DFT results

PrNdN2 (space group R-3m) was studied in DFT-r2SCAN (remark: 4f levels left out), where its energy above the convex hull equals 2 meV atom⁻¹ and its mass density equals 7.45 g/cm³. V3C2 (space group R-3m) was studied in DFT-r2SCAN, where its net magnetization equals 0.00 μB per atom. F on O's site in Mg2OSe (space group Pmmn) (in the growth that favours it most) was studied in r2SCAN with HSE06 band edges, where its ΔEf(q = +1) with the Fermi energy at the VBM equals -1.81 eV, its ΔEf(q = 0) with the Fermi energy at the VBM equals 1.75 eV and its ΔEf(q = -1) with the Fermi energy at the VBM equals 5.97 eV. H3PO4 (space group No. 8) was studied in r2SCAN+D3(BJ), where its electron effective mass m* equals 0.50 m_0. GdRbCl4 (space group No. 13) was studied in r2SCAN+rVV10, where its distance between the nearest gadolinium and chlorine atoms equals 2.56 Å and its distance between the nearest rubidium and chlorine atoms equals 3.19 Å. Ba3P4 (space group No. 43) was studied in DFT-HSE06, where its theoretical minimum direct band gap equals 1.09 eV and its theoretical band-gap energy (incl. SOC) equals 1.09 eV. Nb3SnS6 (space group No. 182) was studied in r2SCAN with spin–orbit coupling (remark: The undoped crystal's own electrons and holes change the coefficient by 10 μV/K or more up to 10²¹ per cm³ at 300 K, up to 10²¹ at 600 K and up to 10²¹ at 900 K, and the second set's often at heavier doping and lower temperature too. Those values hang on the overlap, and on giving electrons and holes the same relaxation time. r2SCAN can close a real gap. HSE06 gives these bands no gap), where its undoped Seebeck coefficient at 300 K equals 14 μV K⁻¹, its undoped Seebeck coefficient at 600 K equals 28 μV K⁻¹ and its undoped Seebeck coefficient at 900 K equals 39 μV K⁻¹. Within DFT-r2SCAN, La11Mg9Co4 (space group Cmmm) is found to have an electric field gradient (EFG) Vzz at cobalt nuclei of -2.16 ×10²¹ V/m², a Co quadrupolar asymmetry parameter ηQ of 0.78, a magnitude of CQ(Co) of 21.9 MHz and a highest Co NQR frequency of 4.39 MHz.